Calculated properties

[r²SCAN] t-zirconium oxide: conventional cell volume = 67.80 Å³, number of atoms in the cell = 6
[r²SCAN] potassium monouranate in I4/mmm: unit cell volume = 248.7 Å³, number of formula units Z = 2
[PET-MAD-S 1.6 (machine-learned potential)] Mo3Al2C in P4_132: conventional cell volume = 320.3 Å³, number of formula units Z = 4, volume per atom = 13.35 Å³
[revTPSS] beta-iron monoboride: unit-cell volume (8 atoms) = 61.76 Å³
[r2SCANh] delafossite copper(I) gallium oxide in R-3m: conventional cell volume (hexagonal axes) = 129.7 Å³, number of atoms in the cell = 12, volume per atom = 10.81 Å³
[r2SCAN+rVV10] Sc3CoAl3Ge2 in P-62m: unit cell volume (Z = 1) = 149.9 Å³
[r²SCAN] Li2La2Ge3 in Cmcm: cell volume V (28 atoms) = 609.0 Å³, volume per atom = 21.75 Å³
[DFT-LDA] Al3N2Sb in I-4m2: unit cell volume (Z = 2) = 183.8 Å³, volume per atom = 15.31 Å³